DFT results

SrCa2Pt (space group Pnma) by r²SCAN → unit cell volume (Z = 4) 518.6 Å³
AgF$_{3}$Ge (space group P2$_{1}$/c, monoclinic) by r²SCAN+rVV10 → unit cell volume 311.6 Å³, number of formula units Z 4, volume per atom 15.58 Å³
tin(IV) oxide (space group C2/m, monoclinic) by PBEsol → unit cell volume 231.6 Å³, number of atoms in the cell 18, volume per atom 12.87 Å³
zinc-blende HgSe (space group F-43m) by r²SCAN → unit cell volume (8 atoms) 236.4 Å³, volume per atom 29.55 Å³